DFT results

## tetragonal Au₄Sc (space group I4/m, #87)
DFT-r2SCAN results
heat capacity at constant volume (50 K): 64.0 J/(mol K)
heat capacity at constant volume (100 K): 99.5 J/(mol K)
heat capacity at constant volume (200 K): 117.0 J/(mol K)
heat capacity at constant volume (298 K): 121.0 J/(mol K)
heat capacity at constant volume (600 K): 124.0 J/(mol K)
heat capacity at constant volume (1000 K): 124.5 J/(mol K)

## monoclinic ScPSe₄ (space group C2/m, #12)
r2SCAN+rVV10 results
phonon entropy at 50 K: 30.6 J/(mol K)
phonon entropy at 100 K: 78.6 J/(mol K)
phonon entropy at 200 K: 154.2 J/(mol K)
phonon entropy at 298 K: 206.4 J/(mol K)
phonon entropy at 600 K: 306.0 J/(mol K)
phonon entropy at 1000 K: 381.6 J/(mol K)

## FeCuZn6 (space group P4/mmm)
PBEsol+DMFT results
remark: not the ground state
γ: 82.56 mJ/(mol K²)

## trigonal AlZn₆Ca₂ (space group P3̄m1, #164)
DFT-r2SCAN results
distance to the convex hull: 44 meV/atom
cohesive energy per atom: 2.10 eV/atom
electronic density of states at the Fermi level N(EF): 0.37 per eV per atom
γ_band: 7.74 mJ/(mol K²)
calculated density: 4.99 g/cm^3

## TiCo5 (space group Cmmm), (100) surface, 3.5 Å film
PBEsol+DMFT results
γ: 201.30 mJ/(mol K²)

## monoclinic Al₂Zr₆S (space group P2₁/c, #14)
DFT-r2SCAN results
distance to the convex hull: 101 meV/atom
cohesive energy per atom: 5.51 eV/atom
electronic density of states at the Fermi level N(EF): 0.86 per eV per atom
γ_band: 18.36 mJ/(mol K²)
calculated density: 5.53 g/cm^3

## tetragonal TaAlO₄ (space group I4₁md, #109)
DFT-r2SCAN results
phonon entropy at 50 K: 4.8 J/(mol K)
phonon entropy at 100 K: 18.6 J/(mol K)
phonon entropy at 200 K: 56.4 J/(mol K)
phonon entropy at 298 K: 93.6 J/(mol K)
phonon entropy at 600 K: 179.4 J/(mol K)
phonon entropy at 1000 K: 250.8 J/(mol K)

## tetragonal BaGe₂P₂ (space group P4₂mc, #105)
DFT-r2SCAN results
heat capacity at constant volume (50 K): 38.0 J/(mol K)
heat capacity at constant volume (100 K): 73.0 J/(mol K)
heat capacity at constant volume (200 K): 104.0 J/(mol K)
heat capacity at constant volume (298 K): 114.5 J/(mol K)
heat capacity at constant volume (600 K): 122.0 J/(mol K)
heat capacity at constant volume (1000 K): 123.5 J/(mol K)